Ni4S (space group I-42m), on the lattice of Pd4S / HISS / maximum local spin moment 0.822 μ_B